Task: estimate the r2SCAN+rVV10 result for orthorhombic RbAuSe in #51.
Answer: density 6.44 g/cm³, energy above competing phases 5 meV/atom and cohesive energy 3.26 eV/atom

Q: What does r2SCAN meta-GGA give for cubic Cu3CdTi4O12 in #204?
A: The density is 5.66 g/cm³, the energy above competing phases is 30 meV/atom and the cohesive energy is 5.61 eV/atom.

Task: estimate the r2SCAN meta-GGA result for YHg2Tl in P4/mmm.
Answer: density 11.76 g/cm³, energy above competing phases 20 meV/atom, cohesive energy 2.14 eV/atom and states at Fermi level 0.64 per eV per atom

Measurements on LaAl (Cmcm) find a density of 5.145 g/cm³ (X-ray density).
Task: estimate the DFT (PBE) result for orthorhombic LaAl in #63.
Answer: density 5.19 g/cm³, energy above competing phases -17 meV/atom, cohesive energy 4.24 eV/atom and states at Fermi level 0.43 per eV per atom

Q: What does r2SCAN meta-GGA give for trigonal LiMn3Te4 in #164?
A: The density is 5.80 g/cm³, the cohesive energy is 3.17 eV/atom and the states at Fermi level is 0.40 per eV per atom.

Q: What does r2SCAN meta-GGA give for cubic Ti2Rh6H in #225?
A: The density is 10.43 g/cm³, the cohesive energy is 5.55 eV/atom and the states at Fermi level is 0.50 per eV per atom.

Q: What does r2SCAN meta-GGA give for tetragonal KCuSeF in #129?
A: The density is 3.85 g/cm³, the cohesive energy is 3.50 eV/atom and the states at Fermi level is 0.36 per eV per atom.

Task: estimate the r2SCAN meta-GGA result for monoclinic YTiNbO6 in #14.
Answer: density 5.13 g/cm³, energy above competing phases 8 meV/atom and cohesive energy 7.00 eV/atom

Q: What does r2SCAN meta-GGA give for monoclinic MgFe2As2 in #13?
A: The density is 5.34 g/cm³, the energy above competing phases is 78 meV/atom, the cohesive energy is 3.60 eV/atom and the states at Fermi level is 0.29 per eV per atom.

Q: What does r2SCAN meta-GGA give for MgZr3N4 in Pm-3m?
A: The density is 6.29 g/cm³, the energy above competing phases is -18 meV/atom, the cohesive energy is 6.55 eV/atom and the states at Fermi level is 0.16 per eV per atom.

Task: estimate the r2SCAN meta-GGA result for LiCaSb in Pnma.
Answer: density 3.80 g/cm³, energy above competing phases -85 meV/atom and cohesive energy 3.18 eV/atom

Task: estimate the r2SCAN+U result for monoclinic Sr3Mn2O6(O2) in #8.
Answer: density 5.17 g/cm³ and energy above competing phases 56 meV/atom

Task: estimate the r2SCAN+rVV10 result for orthorhombic Ra2Ba3Br10 in #71.
Answer: density 4.77 g/cm³, energy above competing phases 27 meV/atom and cohesive energy 4.17 eV/atom

Measurements on PdCl2 (orthorhombic, Pnnm) find a density of 4 g/cm³ (291 K). Measurements on PdCl2 (phase not stated) find a cohesive energy of 2.83 eV per atom (heats of formation).
Task: estimate the r2SCAN+rVV10 result for γ-palladium chloride.
Answer: density 4.53 g/cm³, energy above competing phases -124 meV/atom and cohesive energy 3.07 eV/atom

Task: estimate the r2SCAN meta-GGA result for trigonal NiMnTe2 in #164.
Answer: density 7.05 g/cm³, cohesive energy 3.42 eV/atom and states at Fermi level 0.25 per eV per atom

Q: What does r2SCAN+rVV10 give for TiOSe in P213?
A: The density is 5.59 g/cm³, the energy above competing phases is 153 meV/atom and the cohesive energy is 5.68 eV/atom.

Measurements on MoB (α, tetragonal, I41/amd) find a density of 8.77 g/cm³.
Q: What does DFT (PBEsol) give for hexagonal MoB (molybdenum monoboride) in #187?
A: The density is 7.958 g/cm³, the mean distance to the nearest neighbour is 2.258 Å, the lattice constant a is 2.938 Å, the lattice constant c is 2.979 Å and the mean distance from the B site to its 6 nearest neighbours is 2.258 Å.

Task: estimate the r2SCAN+rVV10 result for triclinic BaNbO2(OH)3 in #1.
Answer: density 4.80 g/cm³, energy above competing phases 29 meV/atom and cohesive energy 5.26 eV/atom

Q: What does r2SCAN meta-GGA give for tetragonal Na2GaH5 in #122?
A: The density is 1.78 g/cm³, the energy above competing phases is 29 meV/atom and the cohesive energy is 2.25 eV/atom.

Task: estimate the DFT (PBE) result for monoclinic NaLa2FeO6 in #14.
Answer: density 5.84 g/cm³, energy above competing phases -27 meV/atom and cohesive energy 5.74 eV/atom

Task: estimate the r2SCAN meta-GGA result for tetragonal Ca3Mn5N8 in #81.
Answer: density 4.15 g/cm³, energy above competing phases 127 meV/atom, cohesive energy 4.48 eV/atom and states at Fermi level 0.04 per eV per atom

Task: estimate the r2SCAN+rVV10 result for Li2EuIn2Ge2 in R-3m.
Answer: density 6.12 g/cm³, energy above competing phases 28 meV/atom, cohesive energy 3.21 eV/atom and states at Fermi level 0.12 per eV per atom

Q: What does r2SCAN meta-GGA give for hexagonal Ti6Ga2Ge in #189?
A: The density is 5.61 g/cm³, the cohesive energy is 4.69 eV/atom and the states at Fermi level is 0.798 per eV per atom.

Task: estimate the DFT (PBE) result for VCoNi3 in Cm.
Answer: density 8.49 g/cm³, energy above competing phases 71 meV/atom, cohesive energy 5.07 eV/atom and states at Fermi level 1.33 per eV per atom